Computed values

Calculations on I-42d CdSnP2(110) on P-4m2 AlInAs2(112) [zincblende (110)], fit 2 with r2SCAN+rVV10 with dielectric-dependent hybrid r2SCAN band edges (remark: not checked against measurements) yield a valence offset (film less substrate) of -0.12 eV and a conduction offset (film less substrate) of -0.42 eV.
Calculations on La₄RhSb (C2/c, No. 15) with r2SCAN yield a plasma frequency of 1.72 eV, a rms Fermi velocity of 2.17 ×10⁵ m/s, a resistivity times mean free path of 39.3 ×10⁻¹⁶ Ω m², a lowest plasma frequency of 1.51 eV, a highest plasma frequency of 1.88 eV and a resistivity times mean free path along best axis of 31.6 ×10⁻¹⁶ Ω m².
Calculations on Hf₂RuPdSb₂ (I-42d, No. 122) with r2SCAN + spin-orbit coupling (remark: The undoped crystal's own electrons and holes change the coefficient by 10 μV/K or more up to 10¹⁸ per cm³ at 900 K, and the second set's often at heavier doping and lower temperature too. Those values hang on the gap, and on giving electrons and holes the same relaxation time. HSE06 gives these bands a gap of 1.12 eV) yield a undoped carriers of each sign (600 K) of 2e+16 per cm³ and a undoped carriers of each sign (900 K) of 8.1e+17 per cm³.
Calculations on Sc₂Mn₅ (I4/mmm, No. 139) with r2SCAN yield a density of 5.01 g/cm³, an energy above competing phases of 115 meV/atom, a cohesive energy of 3.46 eV/atom and a states at Fermi level of 0.84 per eV per atom.
With r2SCAN, we obtain for CaZnSiO₄·H₂O (Cc, No. 9) (remark: signs depend on the cell's orientation) a piezoelectric stress coefficient (e11) of -0.46 C/m², a piezoelectric stress coefficient (e12) of 0.00 C/m², a piezoelectric stress coefficient (e13) of -0.21 C/m², a piezoelectric stress coefficient (e15) of 0.01 C/m², a piezoelectric stress coefficient (e24) of -0.10 C/m² and a piezoelectric stress coefficient (e26) of 0.03 C/m².
Calculations on Ti7Al6 (R-3m) with r2SCAN yield an energy of formation of -0.3 eV/atom.
With r2SCAN+D3(BJ), we obtain for SrRuAlO₆ (P312, No. 149) a largest spin moment on one atom of 0.614 μB.
Calculations on Cd₂HgMgSe₄ (Pmm2, No. 25) with HSE06 yield a lowest optical phonon at the zone centre (negative if imaginary) of 29.50 cm⁻¹.